First-principles data

* forsterite (magnesium orthosilicate), p-type conduction: r2SCAN+SOC Seebeck coefficient S at T = 600 K and doping concentration 1e+18 cm⁻³ 707 μV K⁻¹, Seebeck coefficient S at T = 600 K and doping concentration 1e+19 cm⁻³ 509 μV K⁻¹, Seebeck coefficient S at T = 600 K and doping concentration 1e+20 cm⁻³ 313 μV K⁻¹, Seebeck coefficient S at T = 600 K and doping concentration 1e+21 cm⁻³ 131 μV K⁻¹